Within r²SCAN, amorphous La30Zr29Al24Hf17 oxide (remark: a learned potential made the glass) is found to have a zero-frequency dielectric constant of 20.166.
Within r²SCAN, Si0.69Y0.31Ox glass (remark: a learned potential made the glass) is found to have a zero-frequency dielectric constant of 7.810.
amorphous Si90Mg10 oxynitride with 20% N was studied in r²SCAN (remark: a learned potential made the glass), where its zero-frequency dielectric constant equals 5.10.
Within r²SCAN, Zr-Hf-O glass (cation ratio Zr:Hf = 58:42) (remark: a learned potential made the glass) is found to have a zero-frequency dielectric constant of 23.322.